First-principles data

Within r²SCAN, quasi-harmonic to first order, at constant pressure, with the electrons' part, if any, LaRu4P12 in Im-3 is found to have a heat capacity at constant pressure at room temperature (r2SCAN) of 366 J/(mol K).
Tm3ScNi8Sn4 in Pm-3m was studied in r²SCAN, quasi-harmonic to first order, at constant pressure, with the electrons' part, if any, where its heat capacity at constant pressure at room temperature (r2SCAN) equals 408 J/(mol K).
CaAgAs in Pnma was studied in r²SCAN, quasi-harmonic to first order, at constant pressure, with the electrons' part, if any, where its heat capacity at constant pressure at room temperature (r2SCAN) equals 74.4 J/(mol K).
Within r²SCAN, quasi-harmonic to first order, at constant pressure, with the electrons' part, if any, DyPdGa2 in Cmcm is found to have a heat capacity at constant pressure at room temperature (r2SCAN) of 99.2 J/(mol K).
ZrBeSi in #109 was studied in r²SCAN, quasi-harmonic to first order, at constant pressure, with the electrons' part, if any, where its heat capacity at constant pressure at room temperature (r2SCAN) equals 58.8 J/(mol K).
As measured, MgSe (rock salt, Fm-3m) has a heat capacity of 47.98 J/(mol K) (298 K). zinc-blende magnesium selenide (MgSe) in #216 was studied in r²SCAN+rVV10, quasi-harmonic to first order, at constant pressure, where its heat capacity at constant pressure at room temperature (r2SCAN) equals 46.0 J/(mol K).
As measured, Ca3MgSi2O8 (P21/c) has a heat capacity of 60.3 cal/(mol K) (298 K). tricalcium magnesium disilicate (Ca3MgSi2O8) in #14 was studied in r²SCAN, quasi-harmonic to first order, at constant pressure, with the electrons' part, if any, where its heat capacity at constant pressure at room temperature (r2SCAN) equals 255 J/(mol K).
Within r²SCAN, quasi-harmonic to first order, at constant pressure, with the electrons' part, if any, MgBe4S5 in #82 is found to have a heat capacity at constant pressure at room temperature (r2SCAN) of 193 J/(mol K).
Experimentally, LaS (Fm-3m) has a heat capacity of 11.498 cal/(mol K) (298 K). rock-salt lanthanum monosulphide (LaS) was studied in r²SCAN, quasi-harmonic to first order, at constant pressure, with the electrons' part, if any, where its heat capacity at constant pressure at room temperature (r2SCAN) equals 48.2 J/(mol K).
Co2AlSi in #225 was studied in r²SCAN, quasi-harmonic to first order, at constant pressure, with the electrons' part, if any, where its heat capacity at constant pressure at room temperature (r2SCAN) equals 88.0 J/(mol K).
cubic perovskite RbPaO3 was studied in r²SCAN, quasi-harmonic to first order, at constant pressure, where its heat capacity at constant pressure at room temperature (r2SCAN) equals 110.0 J/(mol K).
Within r²SCAN, quasi-harmonic to first order, at constant pressure, NaInS2 in #166 is found to have a heat capacity at constant pressure at room temperature (r2SCAN) of 95.6 J/(mol K).